Computed values

Task: estimate the r2SCAN+rVV10 with HSE06 band edges result for RbLuSe2(0001)/BaPdS2(010).
Answer: VBO (RbLuSe2 relative to BaPdS2) 0.86 eV and CBO (RbLuSe2 relative to BaPdS2) 2.31 eV

Task: estimate the r2SCAN+rVV10 result for Tl2Pu2TeSe6 in C2/m.
Answer: Vzz at the Tl nucleus -5.42 ×10²¹ V/m², asymmetry parameter η of the Tl EFG tensor 0.54, Vzz at the Te nucleus -6.85 ×10²¹ V/m² and asymmetry parameter η of the Te EFG tensor 0.51

Task: estimate the DFT-r2SCAN result for Sr2ScUS6 in P21/c.
Answer: volume per atom 24.6 Å3/atom

Q: What does r2SCAN+rVV10 give for In2UCl4F2 in C2/m?
A: The energy above the ground-state hull is 71 meV/atom, the E_coh is 4.17 eV atom⁻¹, the density is 4.74 g/cm^3 and the formation energy E_f calculated with spin–orbit coupling (SOC) is -2.135 eV atom⁻¹.

Q: What does r2SCAN+U give for CeVF6 in C2/m?
A: The Vzz at the V nucleus is 8.49 ×10²¹ V/m², the asymmetry parameter η of the V EFG tensor is 0.05, the size of the V NMR quadrupolar coupling CQ is 10.7 MHz and the highest-frequency V NQR line is 2.29 MHz.

Task: estimate the DFT-r2SCAN result for CdZn2Ga in P4/mmm (at the lattice parameters of AuZn2Ga).
Answer: average nearest-neighbor distance ⟨dNN⟩ 2.541 Å and mean distance between the cadmium site and the 10 closest atoms 2.776 Å

Task: estimate the a dielectric-dependent hybrid + SOC result for the BaZrO3/SrSn0.25Zr0.75O3 heterojunction, pseudomorphic on SrSn0.25Zr0.75O3(001) (remark: this method failed a lab check: barrier for electrons).
Answer: CBO (SrSn0.25Zr0.75O3 relative to BaZrO3) 0.782 eV

Q: What does r2SCAN+U give for CsV4Se8O24Cl in I4?
A: The theoretical Eg of the non-polar reference phase is 1.16 eV.